crystal & space group & theory & result \\
\hline
Ag$_{4}$InPd$_{2}$Sb & Immm, orthorhombic & HSE06 & conventional cell volume 291.7 Å³; number of atoms in the cell 16 \\
Ba$_{2}$GdO$_{6}$W & R-3, rhombohedral & r²SCAN+U & conventional cell volume (hexagonal axes) 455.4 Å³; number of atoms in the cell 30 \\
hexagonal NiTe & - & SevenNet-l3i5 (machine-learned potential) & conventional cell volume (4 atoms) 73.95 Å³ \\
Co$_{3}$NiSi$_{4}$ & Pm, monoclinic & r2SCAN & conventional cell volume (Z = 1) 92.24 Å³; volume per atom 11.53 Å³ \\
O$_{3}$SeSr & Pnma, orthorhombic & PBE & conventional cell volume 346.2 Å³; number of formula units Z 4 \\
CGe$_{3}$ & Imm2, orthorhombic & PET-OMat-S (machine-learned potential) & conventional cell volume 287.9 Å³; number of atoms in the cell 16 \\
Ta4GaGe & I422 & PBEsol & conventional cell volume (Z = 2) 197.8 Å³ \\
Ba$_{2}$Ge$_{3}$Si & P-3m1, trigonal & r²SCAN+rVV10 & conventional cell volume 323.3 Å³; number of formula units Z 2; volume per atom 26.94 Å³ \\
Ag3AuAl4S2Te6 & P1 & PBEsol & conventional cell volume (Z = 1) 435.0 Å³ \\
AsCuSe & P-3m1, trigonal & r²SCAN+D3(BJ) & conventional cell volume (6 atoms) 126.5 Å³ \\
Ca$_{4}$GeIr$_{4}$Si$_{3}$ & R3, rhombohedral & PBEsol & conventional cell volume (hexagonal axes) 759.2 Å³; number of atoms in the cell 36 \\
GaPt$_{2}$SbZr$_{2}$ & I-42d, tetragonal & PET-OMat-S (machine-learned potential) & conventional cell volume 503.8 Å³; number of atoms in the cell 24 \\
CdCsErTe$_{3}$ & Cmcm, orthorhombic & r²SCAN+rVV10 & conventional cell volume 874.6 Å³; number of atoms in the cell 24 \\
CuScF4 & R-3m & SevenNet-0 (machine-learned potential) & conventional cell volume (hexagonal axes) 225.8 Å³; number of atoms in the cell 18 \\
Fe$_{3}$MnSi$_{4}$ & R3, rhombohedral & PBEsol & conventional cell volume (hexagonal axes, Z = 3) 258.7 Å³; volume per atom 10.78 Å³ \\
AlLa$_{8}$MgNi$_{2}$ & Imm2, orthorhombic & r2SCAN & conventional cell volume 1415 Å³; number of formula units Z 4 \\